With r²SCAN, we obtain for Pt5Sn2 (P4/mmm) a unit cell volume of 122.9 Å³, a number of formula units Z of 1 and a volume per atom of 17.56 Å³.

With r²SCAN, we obtain for MgRu5Ga6 (Immm) a cell volume V of 333.1 Å³, a number of atoms in the cell of 24 and a volume per atom of 13.88 Å³.

Calculations on Ra2FeTaO6 (Fm-3m) with r²SCAN+U yield a cell volume of 556.8 Å³ and a number of formula units Z of 4.

Calculations on Mg4CdZnAs4 (Pm) with PBEsol yield a cell volume of 205.9 Å³ and a number of formula units Z of 1.

With PBE+D3, we obtain for Al2SeS (R3m) a unit-cell volume (hexagonal axes) of 280.8 Å³, a number of formula units Z of 3 and a volume per atom of 23.40 Å³.

With HSE06, we obtain for La2BiInN2 (P63mc) a cell volume V (Z = 2) of 296.3 Å³ and a volume per atom of 24.69 Å³.

With HSE06, we obtain for marcasite-type OsAs2 a conventional cell volume of 100.7 Å³ and a number of atoms in the cell of 6.

Calculations on tetrairon nitride (P-43m) with PBEsol yield a volume of the conventional unit cell of 52.26 Å³ and a number of formula units Z of 1.

Calculations on Cu2ZnGeSe4 (I-4) with MS2 yield a unit cell volume (Z = 2) of 343.8 Å³.

With r²SCAN+rVV10, we obtain for SbIBr2Cl8 (P-1) a unit cell volume of 352.1 Å³ and a number of formula units Z of 1.

Calculations on La2Pt2Pb (P4/mbm) with r²SCAN yield a cell volume (Z = 2) of 252.7 Å³ and a volume per atom of 25.27 Å³.

With MACE-MPA-0 (machine-learned potential), we obtain for aluminum arsenate (C2221) a cell volume V (24 atoms) of 402.5 Å³.

With r²SCAN, we obtain for body-centered cubic molybdenum a unit-cell volume (2 atoms) of 31.28 Å³.

With PBEsol, we obtain for CaCdPH (P63mc) a volume of the conventional unit cell (Z = 2) of 147.1 Å³.

Calculations on BaGaSiH (P3m1) with r²SCAN+rVV10 yield a volume of the unit cell of 81.84 Å³ and a number of atoms in the cell of 4.

With vdW-DF-cx, we obtain for GeSiO4 (Cmmm) a unit cell volume of 106.1 Å³, a number of formula units Z of 2 and a volume per atom of 8.845 Å³.